Computed values

Compound & Symmetry & Functional & Hole mass in the heaviest direction [mₑ] & Holes' distance to the next band at their edge [eV] & Holes' least distance to the next band, among the states near their edge [eV] & Distance from the holes' edge to the other spin's [eV] \\
\hline
monoclinic IrSiS & P21/c & r2SCAN & 1.09 & 0.00 & 0.00 & 0.00 \\